When Mo<sub>2</sub>MgO<sub>4</sub> (No. 227) (u: 4.0, double counting: following, bands: pbesol, kelvin: 600) is calculated with PBEsol+DMFT at 600 K with U = 4 eV, the magnetic ions' share of the states at the poorer edge of the gap by DMFT, taken as 0 if there is no gap or a wide band sets it is 84 %.
We ran PBEsol+DMFT at 600 K with a fixed double counting on Fe<sub>5</sub>GeB<sub>2</sub> (No. 140) and found that its magnetic ions' share of the states at the poorer edge of the gap by DMFT, taken as 0 if there is no gap or a wide band sets it is 0.00 % and its mean lasting moment of the Fe atoms by DMFT is 1.14 μB.
When Fe<sub>3</sub>VScLu (No. 36) is calculated with PBEsol+DMFT at 600 K with a fixed double counting, the magnetic ions' share of the states at the poorer edge of the gap by DMFT, taken as 0 if there is no gap or a wide band sets it is 0.00 %.
When Bi<sub>3</sub>RhCo (No. 65) (double counting: fixed, kelvin: 600) is calculated with PBEsol+DMFT at 600 K with a fixed double counting, the magnetic ions' share of the states at the poorer edge of the gap by DMFT, taken as 0 if there is no gap or a wide band sets it is 0.00 %.
We ran PBEsol+DMFT at 600 K with a fixed double counting on Ni<sub>12</sub>Co<sub>8</sub>Sc<sub>3</sub>P<sub>6</sub> (No. 225) (double counting: fixed, bands: pbesol, kelvin: 600) and found that its magnetic ions' share of the states at the poorer edge of the gap by DMFT, taken as 0 if there is no gap or a wide band sets it is 0.00 %.
We ran r2SCAN+DMFT at 600 K with a fixed double counting on MnTi<sub>12</sub>Sc<sub>3</sub>C<sub>16</sub> (No. 229) (double counting: fixed, bands: r2scan, kelvin: 600) and found that its magnetic ions' share of the states at the poorer edge of the gap by DMFT, taken as 0 if there is no gap or a wide band sets it is 0.00 %.
When Sr2NiN2 (I4/mmm) (double counting: following, bands: r2scan, kelvin: 600) is calculated with r2SCAN+DMFT at 600 K, the magnetic ions' share of the states at the poorer edge of the gap by DMFT, taken as 0 if there is no gap or a wide band sets it is 0.00 %.
When CoMn<sub>3</sub>Si (No. 198) is calculated with r2SCAN+DMFT at 600 K with a fixed double counting, the magnetic ions' share of the states at the poorer edge of the gap by DMFT, taken as 0 if there is no gap or a wide band sets it is 0.00 % and the mean lasting moment of the Mn atoms by DMFT is 2.30 μB.
When Nb<sub>5</sub>HfC<sub>4</sub> (No. 12) is calculated with r2SCAN+DMFT at 600 K with a fixed double counting, the magnetic ions' share of the states at the poorer edge of the gap by DMFT, taken as 0 if there is no gap or a wide band sets it is 0.00 %.
We ran r2SCAN+DMFT at 600 K on NbZrO<sub>4</sub> (No. 15) and found that its magnetic ions' share of the states at the poorer edge of the gap by DMFT, taken as 0 if there is no gap or a wide band sets it is 71 %.
We ran r2SCAN+DMFT at 600 K with J = 0.91 eV and a fixed double counting on MnW<sub>2</sub>B<sub>2</sub> (No. 127) (j: 0.91, double counting: fixed, bands: r2scan, kelvin: 600) and found that its magnetic ions' share of the states at the poorer edge of the gap by DMFT, taken as 0 if there is no gap or a wide band sets it is 0.00 %.
When Mn<sub>2</sub>MgC (No. 194) (double counting: fixed, bands: pbesol, kelvin: 600) is calculated with PBEsol+DMFT at 600 K with a fixed double counting, the magnetic ions' share of the states at the poorer edge of the gap by DMFT, taken as 0 if there is no gap or a wide band sets it is 0.00 %.
When MnCo2Ga3 (P4/mmm) (double counting: fixed, kelvin: 600) is calculated with r2SCAN+DMFT at 600 K with a fixed double counting, the magnetic ions' share of the states at the poorer edge of the gap by DMFT, taken as 0 if there is no gap or a wide band sets it is 0.00 %.
We ran r2SCAN+DMFT at 600 K on Sr2Mo2O7 (R3m) (double counting: following, bands: r2scan, kelvin: 600) and found that its magnetic ions' share of the states at the poorer edge of the gap by DMFT, taken as 0 if there is no gap or a wide band sets it is 0.00 %.
When CuRhSr (No. 74) is calculated with PBEsol+DMFT at 600 K with a fixed double counting, the magnetic ions' share of the states at the poorer edge of the gap by DMFT, taken as 0 if there is no gap or a wide band sets it is 0.00 %.
We ran PBEsol+DMFT at 600 K with a fixed double counting on PdIrCo<sub>6</sub> (No. 225) (double counting: fixed, bands: pbesol, kelvin: 600) and found that its magnetic ions' share of the states at the poorer edge of the gap by DMFT, taken as 0 if there is no gap or a wide band sets it is 0.00 %.
We ran PBEsol+DMFT at 600 K with a fixed double counting on Ti<sub>5</sub>Ge<sub>4</sub> (No. 62) and found that its magnetic ions' share of the states at the poorer edge of the gap by DMFT, taken as 0 if there is no gap or a wide band sets it is 0.00 %.
We ran PBEsol+DMFT at 600 K on Pd<sub>8</sub>Mg (No. 139) (double counting: following, bands: pbesol, kelvin: 600) and found that its magnetic ions' share of the states at the poorer edge of the gap by DMFT, taken as 0 if there is no gap or a wide band sets it is 0.00 %.
We ran PBEsol+DMFT at 600 K with a fixed double counting on ZnNi<sub>7</sub>Co<sub>4</sub> (No. 123) (double counting: fixed, kelvin: 600) and found that its magnetic ions' share of the states at the poorer edge of the gap by DMFT, taken as 0 if there is no gap or a wide band sets it is 0.00 %.
We ran r2SCAN+DMFT at 600 K with a fixed double counting on VTi<sub>7</sub>Sr<sub>8</sub>N<sub>16</sub> (No. 99) (double counting: fixed, bands: r2scan, kelvin: 600) and found that its magnetic ions' share of the states at the poorer edge of the gap by DMFT, taken as 0 if there is no gap or a wide band sets it is 0.00 %.
We ran r2SCAN+DMFT at 600 K on V<sub>2</sub>NbO<sub>7</sub> (No. 205) and found that its magnetic ions' share of the states at the poorer edge of the gap by DMFT, taken as 0 if there is no gap or a wide band sets it is 0.00 %.